orthorhombic AgCuW10 (Immm, #71)
functional: LDA
remark: doubtful: it includes the strain energy of another functional's geometry
formation enthalpy: 0.4 eV atom⁻¹

orthorhombic Er2PbSe4 (Pnma, #62)
functional: r2SCAN+rVV10
formation enthalpy: -1.7 eV atom⁻¹

cubic Al12NiY4 (Im-3m, #229)
functional: r2SCAN
formation enthalpy: -0.5 eV atom⁻¹

monoclinic Sc3Te2Y (C2/m, #12)
functional: r2SCAN+rVV10
formation enthalpy: -0.9 eV atom⁻¹